First-principles data

1. ThMn2Si2 (space group I4/mmm): r2SCAN ρ × λ (worst axis) 38.2 ×10⁻¹⁶ Ω m²
2. La2CuBi4 (space group P-4m2): r2SCAN+rVV10 ρ × λ (worst axis) 97.6 ×10⁻¹⁶ Ω m²
3. BaY2Ni4Ga2 (space group C2/m): r2SCAN ρ × λ (worst axis) 29.2 ×10⁻¹⁶ Ω m²
4. RuRh2Pd (space group R-3m): r2SCAN ρ × λ (worst axis) 8.90 ×10⁻¹⁶ Ω m²